Crystal & Space group & Theory & Result \\
\hline
ScAlO3 & P21/m, no. 11 & r²SCAN & RMS atomic displacement (O, a axis, 298 K) 0.073 Å; RMS atomic displacement (O, b axis, 298 K) 0.068 Å; rms displacement of O along c at 298 K 0.074 Å \\
Cs2KCoF6 & Immm & r2SCAN+U & RMS atomic displacement (Cs, a axis, 298 K) 0.139 Å; RMS atomic displacement (Cs, b axis, 298 K) 0.138 Å; rms displacement of Cs along c at 298 K 0.131 Å; RMS atomic displacement (K, a axis, 298 K) 0.115 Å; RMS atomic displacement (K, b axis, 298 K) 0.113 Å; rms displacement of K along c at 298 K 0.110 Å \\
SrMn2F6 & C2/m, no. 12 & r2SCAN+U & RMS atomic displacement (Sr, a axis, 298 K) 0.158 Å; RMS atomic displacement (Sr, b axis, 298 K) 0.097 Å; rms displacement of Sr along c at 298 K 0.102 Å; RMS atomic displacement (Mn, a axis, 298 K) 0.110 Å; RMS atomic displacement (Mn, b axis, 298 K) 0.101 Å; rms displacement of Mn along c at 298 K 0.110 Å \\
GaAl(PO4)2 & C2, no. 5 & r²SCAN & RMS atomic displacement (Ga, a axis, 298 K) 0.100 Å; RMS atomic displacement (Ga, b axis, 298 K) 0.101 Å; rms displacement of Ga along c at 298 K 0.095 Å; RMS atomic displacement (Al, a axis, 298 K) 0.098 Å; RMS atomic displacement (Al, b axis, 298 K) 0.097 Å; rms displacement of Al along c at 298 K 0.099 Å \\
Sr2CuWO6 & I4/m & r²SCAN & rms displacement of Sr along c at 298 K 0.102 Å; rms displacement of Sr perpendicular to c at 298 K 0.085 Å; rms displacement of Cu along c at 298 K 0.095 Å; rms displacement of Cu perpendicular to c at 298 K 0.061 Å; rms displacement of W along c at 298 K 0.071 Å; rms displacement of W perpendicular to c at 298 K 0.057 Å \\
Cu2MgSnSe4 & P-42m, no. 111 & r²SCAN & rms displacement of Cu along c at 298 K 0.146 Å; rms displacement of Cu perpendicular to c at 298 K 0.137 Å; rms displacement of Mg along c at 298 K 0.124 Å; rms displacement of Mg perpendicular to c at 298 K 0.118 Å; rms displacement of Sn along c at 298 K 0.100 Å; rms displacement of Sn perpendicular to c at 298 K 0.102 Å \\
CaAuIn & Pnma & r²SCAN & RMS atomic displacement (In, a axis, 298 K) 0.112 Å; RMS atomic displacement (In, b axis, 298 K) 0.100 Å; rms displacement of In along c at 298 K 0.098 Å \\
SrPdP & P63/mmc, no. 194 & r²SCAN & rms displacement of Sr along c at 298 K 0.092 Å; rms displacement of Sr perpendicular to c at 298 K 0.096 Å; rms displacement of Pd along c at 298 K 0.098 Å; rms displacement of Pd perpendicular to c at 298 K 0.093 Å; rms displacement of P along c at 298 K 0.116 Å; rms displacement of P perpendicular to c at 298 K 0.090 Å \\
Ca2ZrO4 & Pbam, no. 55 & r²SCAN & RMS atomic displacement (O, a axis, 298 K) 0.075 Å; RMS atomic displacement (O, b axis, 298 K) 0.080 Å; rms displacement of O along c at 298 K 0.072 Å \\
SrAgF4 & I4/mcm & r²SCAN & rms displacement of Ag along c at 298 K 0.084 Å; rms displacement of Ag perpendicular to c at 298 K 0.104 Å; rms displacement of Sr along c at 298 K 0.095 Å; rms displacement of Sr perpendicular to c at 298 K 0.090 Å; rms displacement of F along c at 298 K 0.128 Å; rms displacement of F perpendicular to c at 298 K 0.123 Å \\
SrCrF5 & C2/c, no. 15 & r2SCAN+U & RMS atomic displacement (F, a axis, 298 K) 0.161 Å; RMS atomic displacement (F, b axis, 298 K) 0.159 Å; rms displacement of F along c at 298 K 0.148 Å \\